Ti3Nb3Sn2 (space group R32), spin-restricted / DFT (r2SCAN) / bulk elastic modulus: 143 GPa
CaAl2Se4 (space group I422) / PET-MAD-S 1.6 (machine-learned potential) / bulk elastic modulus: 40 GPa
ZrCoCu2 (space group I4/mmm) / DFT (r2SCAN) / bulk elastic modulus: 162 GPa
SrAgF6 (space group P-1) / DFT (r2SCAN) / bulk elastic modulus: 49 GPa
CsCl-type thallium monochloride / r2SCAN+rVV10 / bulk elastic modulus: 32 GPa; vs observed: bulk modulus 23.6 GPa (cubic, single crystal, 293 K, from single-crystal elastic constants)
NbRhGe (space group Pnma) / DFT (r2SCAN) / bulk elastic modulus: 221 GPa
Zr2ZnSi2 (space group C2/m) / DFT (r2SCAN) / bulk elastic modulus: 139 GPa
FeBe3 (space group Pm-3m), spin-restricted / DFT (r2SCAN) / bulk elastic modulus: 172 GPa
ScPt6Sn (space group Fm-3m) / DFT (r2SCAN) / bulk elastic modulus: 221 GPa
Zr3CuZn2 (space group P4/mmm) / DFT (PBEsol) / bulk elastic modulus: 121 GPa
Ba2RuO2Se2 (space group C2/m) / DFT (r2SCAN) / bulk elastic modulus: 55 GPa
Mg32TeSe25S6 (space group P-6m2) / DFT (PBEsol) / bulk elastic modulus: 66 GPa